| Crystal | Symmetry | Theory | Remark | Result |
|---|---|---|---|---|
| HfZr3O8 | P1 | r²SCAN | signs depend on the cell's orientation | piezoelectric constant e<sub>11</sub> -0.02 C m⁻²; piezoelectric constant e<sub>12</sub> -0.03 C m⁻²; piezoelectric constant e<sub>13</sub> 0.08 C m⁻²; piezoelectric constant e<sub>14</sub> 0.00 C m⁻²; piezoelectric constant e<sub>15</sub> -0.02 C m⁻²; piezoelectric constant e<sub>16</sub> -0.71 C m⁻² |
| CaY<sub>2</sub>Ni<sub>4</sub>In<sub>2</sub> | #12 | r²SCAN | - | average Bader charge of Ca 1.38 e; average Bader charge of Y 1.56 e; average Bader charge of Ni -0.92 e; average Bader charge of In -0.42 e |
| LaCuH<sub>4</sub> | #11 | HSE06 | - | computed energy band gap 0.00 eV |
| C4H14O8P2Zn | C2/c | r2SCAN+rVV10 | - | formation energy relative to the convex hull 42 meV per atom; cohesive energy (E<sub>coh</sub>) 4.28 eV per atom; density 1.94 g/cm³ |